| compound | symmetry | theory | remark | result |
|---|---|---|---|---|
| CuPt-ordered GaAlAs2 | R3m | GGA-PBE | - | conventional cell volume (hexagonal axes) 285.5 Å³; number of formula units Z 3 |
| ordered Cd0.5Hg0.5S0.5Te0.5 | Pmm2 | PET-MAD-S 1.6 (machine-learned potential) | - | unit cell volume (8 atoms) 241.5 Å³; volume per atom 30.19 Å³ |
| NbTi3O8 | Pmm2 | r²SCAN | - | unit cell volume 209.7 Å³; number of formula units Z 1 |
| In4Al2N3Sb3 | P3m1 | MACE-MPA-0 (machine-learned potential) | doubtful: it relaxed to a cell whose proportions differ from the given one's by over 8% | unit cell volume (Z = 1) 276.1 Å³ |
| CuCo3 | P-6m2 | GGA-PBEsol | - | unit cell volume 42.45 Å³; number of atoms in the cell 4 |
| Ga2Al2BP5 | R3m | GGA-PBE | - | unit cell volume (hexagonal axes, 30 atoms) 571.6 Å³ |
| diaboleite (H4Pb2CuO4Cl2) | - | GGA-PBEsol | - | cell volume V (13 atoms) 185.3 Å³; volume per atom 14.25 Å³ |
| La3Pt3Bi4 | I-43d | r²SCAN | - | unit cell volume 1070 Å³; number of atoms in the cell 40 |
| Fe5Pb2Ge | I4/mmm | SevenNet-0 (machine-learned potential) | - | conventional cell volume (Z = 2) 246.8 Å³; volume per atom 15.42 Å³ |
| HfMo6P4 | P-6m2 | HSEsol | - | unit cell volume 156.9 Å³; number of formula units Z 1 |
| K2MnSe2 | Ibam | GGA-PBEsol | not the ground state | unit cell volume 590.0 Å³; number of atoms in the cell 20 |
| SrLaAuSi3 | Amm2 | DFT-LDA | - | unit-cell volume 526.0 Å³; number of formula units Z 4 |
| AsOBr | P4/nmm | rev-vdW-DF2 | - | unit cell volume (Z = 2) 106.6 Å³ |
| MnP-type PdSn | - | HSE | - | unit cell volume 154.1 Å³; number of formula units Z 4 |
| AgHg2BSe4 | I-4 | optPBE-vdW | - | unit cell volume (Z = 2) 406.0 Å³ |
| K2Zn2Be2Si3O11 | Imma | r²SCAN | - | unit cell volume (Z = 4) 973.6 Å³ |